Computed values

Q: What does Boltzmann equation in the hybrid HSE06 give for orthorhombic AgInSeS in #24?
A: The coherence fraction κ$_{C}$/κ$_{L}$ at 300 K (HSE06, BTE) is 7.69 %, the lattice thermal conductivity anisotropy κ$_{max}$/κ$_{min}$ at 300 K (HSE06) is 1.37, the smallest eigenvalue of the HSE06 κ$_{l}$ tensor at 300 K is 1.08 W/m-K, the HSE06 average phonon linewidth-to-frequency ratio at 300 K is 3.9 % and the average κ$_{L}$ at 300 K (HSE06, BTE) is 1.34 W/m-K.